Simulation summary

DFT-r2SCAN run on CaIrGa [Imma, orthorhombic] finished: reflectance at 450 nm = 46 %, reflectance at 550 nm = 50 %, reflectance at 633 nm = 53 %, reflectance at 650 nm = 55 %
DFT-r2SCAN run on Ni12Sn3As [P4/mmm, tetragonal] finished: reflectance at 450 nm = 50 %, reflectance at 550 nm = 63 %, reflectance at 633 nm = 69 %, reflectance at 650 nm = 70 %